Computed values

## rhombohedral bismuth telluride [R-3m]
r²SCAN+rVV10 shifted to the HSE06 gap results
calculated excess of the optical onset over the energy gap: 0.24 eV
photon energy at which the direct absorption coefficient reaches 10 μm⁻¹: 1.40 eV
α at 589 nm (direct transitions only): 80 per μm
photovoltaic efficiency limit of a 0.5 μm film from direct optical transitions: 23.9 %

## NbMoS4 (2L)
r²SCAN+rVV10 results
remark: this method failed a lab check: work of separation
work of separation: 0.382 J/m2